At the r2SCAN+rVV10 level, RbTlBr2 (P4/mmm) shows a calculated minimum direct energy gap of 3.09 eV and a calculated energy gap including spin-orbit interaction of 2.01 eV.
At the RPA@r2SCAN level, CaSnS2 (P4/mmm) (remark: doubtful: it includes the strain energy of another functional's geometry) shows an E − E(P21/m) of -13.99 meV atom⁻¹.
At the r2SCAN level, Lu2Co2Pb (Cmmm) shows an ωp of 3.47 eV, a Fermi-surface rms average of vF of 6.09 ×10⁵ m/s, a ρ0 × λ of 26.0 ×10⁻¹⁶ Ω m², a smallest principal plasma frequency of 1.71 eV, a largest intraband plasma frequency of 4.70 eV and a ρ0λ along the best axis of 14.9 ×10⁻¹⁶ Ω m².
At the r2SCAN+U level, CaMg14VO16 (Pmmm) shows an enthalpy of formation of -2.96 eV per atom.
At the HSE06 level, KGaTe2 (I4/mcm) shows a V/N of 32.9 Å³/atom.
At the r2SCAN+U level, CoCrV4O12 (P1) shows an electron effective mass me* (10° off the b-axis) of 3.9 m_0 and a CB effective mass me* at 15° from the a* direction of 10 m_0.
According to HSE06 + spin-orbit coupling, electrons in SrZrGe2O7 (C2) has a maximum power factor per unit relaxation time (PF/τ) at 300 K of 2.8 ×10¹⁰ W/(m K² s), a maximum power factor per unit relaxation time (PF/τ) at 600 K of 7.6 ×10¹⁰ W/(m K² s) and a maximum power factor per unit relaxation time (PF/τ) at 900 K of 13 ×10¹⁰ W/(m K² s).
At the r2SCAN+rVV10 level, YMgSc4Se8 (R3m) shows an yttrium electric field gradient (Vzz) of -0.69 ×10²¹ V/m², a quadrupole asymmetry parameter for yttrium of 0.00, a magnesium electric field gradient (Vzz) of -0.22 ×10²¹ V/m², a quadrupole asymmetry parameter for magnesium of 0.00, a modulus of the magnesium nuclear quadrupole coupling e²Qq/h of 1.06 MHz and a highest-frequency Mg NQR line of 0.318 MHz.
According to HSE06, Pr4O4(AsO4)Br (P42/m) (remark: 4f levels left out) has a calculated band gap Eg of 5.56 eV.
According to r2SCAN, Ag3InAl2Se6 (I-42d) has a hole effective mass mh* harmonically averaged over directions of 0.415 m_0 and a ΔE vs. I-4 order of 1.070 meV atom⁻¹.
According to r2SCAN+rVV10 with HSE06 band edges, the orthorhombic CaAg (001)/monoclinic lanthanum tantalate (100) interface (remark: this method failed a lab check: a barrier's change between two metals on one substrate) has a φBn of 0.293 eV and a φBp of 4.71 eV.
At the rev-vdW-DF2 level, Sn3In6Te11Se (Cm) shows a V/N of 30.9 Å³/atom.
At the r2SCAN+rVV10 level, CaAgScTe3 (C2/m) shows an energy above the hull (EAH) of 63 meV atom⁻¹, an E_coh per atom of 4.05 eV per atom, a density ρ of 5.65 g/cm^3 and a ΔEf with SOC of -1.192 eV per atom.
At the r2SCAN level, Sc4Nb2C3Bi3 (C2/c) shows a density of states at the Fermi energy of 0.44 per eV per atom.
According to HSE06, LiAuF2 (R-3m) has a maximum phonon frequency at Γ (simulation cell) of 503.8 cm⁻¹.
According to r2SCAN+U, VSiO3 (Cmcm) has a maximum on-site magnetic moment of 2.26 μB, a Js of 0.00 T and an energy of the lowest non-ferromagnetic order relative to the ferromagnetic state of -108 meV per magnetic atom.
At the r2SCAN+rVV10 level, RbCeSe2 (R-3m) shows an energy above the hull (EAH) of 0.0 meV atom⁻¹, an E_coh per atom of 4.66 eV per atom and a density ρ of 4.84 g/cm^3.
According to r2SCAN+U, CaMn2O4 (Fddd) has a c-axis hole effective mass of 1.4 m_0, a hole mass along the a-axis of 3.8 m_0 and a mh* along b of 4.5 m_0.
At the optPBE-vdW level, IrRh4 (R-3m) shows a near-Fermi-level density of states (DOS, window half-width ≈ 0.4 eV) of 1.299 states/eV per atom.
According to r2SCAN, Mg2Co5GaSi2 (P4/mbm) has an enthalpy of formation of -0.17 eV per atom.
At the r2SCAN level, a (102)-oriented surface of Mn2RuIr3 (P4/mmm) shows a surface energy σ of 2.64 J m-2.
According to r2SCAN+rVV10, Ge5AsTe4 (I4/mmm) has a bare Drude plasma energy of 4.84 eV, a lowest of the three principal unscreened plasma energies of 2.33 eV, a ħω of the lowest plasmon of 5.69 eV, a −ε1/ε2 at 633 nm of 0.85, an opaque-surface solar absorptance α_sol of 25 % and a visible light transmission (VLT) through a 10 nm film of 9 %.
According to SOGGA, Ba2SbBr (P4/mmm) has a wavenumber of the lowest-lying optical phonon at the Brillouin zone centre (negative if imaginary) of 33.57 cm⁻¹.
According to r2SCAN+rVV10 with HSE06 band edges, a S-on-Ge antisite defect in PdGeS3 (C2/m) (remark: further charges may be stable) has a ZPL energy for electron capture by the +1 charge state of 1.23 eV, a relaxation energy for electron capture in charge state +1 of 0.20 eV, an average vibrational quantum for electron capture by a centre of charge +1 of 24 meV, a lower bound on the Huang–Rhys factor S for electron capture in charge state +1 of 8.5, a classical barrier for electron capture by multiphonon emission at a center of charge +1 of 1.32 eV and an emission peak energy for radiative electron capture in charge state +1 of 1.03 eV.